Simulation summary

Formula; Symmetry; Case; Method; Remark; Result
nickel palladium selenide NiPdSe₂; No. 2; -; r2SCAN meta-GGA; -; "nearest-neighbour Ni–Se distance 2.37 Å; nearest-neighbour Pd–Se distance 2.47 Å"
ordered SnS₁.₅Se₀.₅; No. 46; -1% biaxial strain in the (001) plane; HISS; -; calculated band gap 1.79 eV
Ca₇BeMn₈Te₈O₄₈; No. 1; (111) face; r2SCAN+U; may be polar; surface energy σ 1.16 J/m^2
Ti2NbPd8; C2/m; (100) surface, 13.2 Å film; HSE06 hybrid DFT; -; DOS within ~0.2 eV of EF 0.481 states/eV per atom